Computed values

trigonal Np2SrK3O9 (space group P-3m1, No. 164)
functional: HSE06
calculated E_gap: 2.42 eV

monoclinic HgSnSrO2Cl2 (space group Cm, No. 8)
functional: HSE12s
calculated E_gap: 3.36 eV

orthorhombic rubidium tellurate (space group Ama2, No. 40)
functional: HSE06
calculated E_gap: 4.69 eV

trigonal Ga2InPSb2 (space group P3m1, No. 156), at 6 GPa
functional: r2SCAN+SOC
calculated E_gap: 0.00 eV

orthorhombic V2TaGe6 (space group C222, No. 21)
functional: HSE06
calculated E_gap: 0.00 eV

monoclinic BeCsCl3 (space group C2/m, No. 12), (110) surface plane, 14.0 Å film
functional: HSE12
calculated E_gap: 6.87 eV

trigonal Cd2BeTe3 (space group P3m1, No. 156)
functional: HSE06
calculated E_gap: 1.90 eV

Sc4SiN3 (space group P63/mmc)
functional: HSE06
calculated E_gap: 0.00 eV

monoclinic Mo2Ba3O8 (space group C2, No. 5)
functional: r2SCAN+U
calculated E_gap: 1.55 eV

K4Ce3PuSe8 (space group R-3m)
functional: HSE06
calculated E_gap: 2.69 eV

tetragonal IrRuO4 (space group I4_1md, No. 109)
functional: HSE06
calculated E_gap: 0.50 eV

CaHfV2O8 (space group I-4)
functional: r2SCAN
calculated E_gap: 2.65 eV